With DFT (r2SCAN), we obtain for Y4C2BiSb [P-6m2] (remark: metallic, and in good metals electrons carry most of the heat) a ratio of bulk modulus to shear modulus of 1.95, a P-wave velocity V_P of 4.72 km/s, a shear wave velocity of 2.61 km/s, a Debye sound velocity v_D of 2.90 km/s, a T_D of 306 K and a κ_ph,min of 0.69 W/m·K.

Calculations on Ce4PaS10 [I4/m] with DFT (r2SCAN) yield a 3p-projected electron count per S site in the occupied bands of 4.4 and a centroid of the occupied S 3p PDOS (E_F = 0) of -2.75 eV.

With DFT (r2SCAN), we obtain for CuTiSnS4 [Imma] an electric field gradient V_zz at Cu of -0.60 ×10²¹ V/m², an asymmetry parameter of the electric field gradient at Cu of 1, a Cu quadrupolar coupling constant C_Q (absolute value) of 3.21 MHz, a frequency of the uppermost Cu NQR line of 1.85 MHz, an electric field gradient V_zz at Ti of -2.87 ×10²¹ V/m² and an asymmetry parameter of the electric field gradient at Ti of 0.38.

With DFT (r2SCAN), we obtain for Y5Ga2As [I4/mcm] an Y 4d contribution to N(E_F) in states per eV per Y atom of 0.82, a Ga 4s contribution to N(E_F) in states per eV per Ga atom of 0.021, a Ga 4p contribution to N(E_F) in states per eV per Ga atom of 0.25, an As 4s contribution to N(E_F) in states per eV per As atom of 0.014 and an As 4p contribution to N(E_F) in states per eV per As atom of 0.065.

With DFT (r2SCAN), we obtain for Fe3RhIr2 [Cmmm] a density of states at the Fermi energy including spin-orbit interaction of 0.29 per eV per atom and an E_coh with spin-orbit coupling of 5.51 eV/atom.

With r2SCAN+rVV10, we obtain for stannite Cu2HgSnTe4 a cell volume per atom of 29.7 Å^3/atom.

With r2SCAN with HSE06 band edges, we obtain for N on O's site in Ca5Ge3O11 [P-1] (site 2i at 0.37 0.34 0.42) a PL FWHM (300 K, electron capture, initial charge 0) of 0.73 eV.

Calculations on VMn2Co [P4/mmm] with DFT (r2SCAN) yield a density of states at the Fermi energy of 0.53 per eV per atom.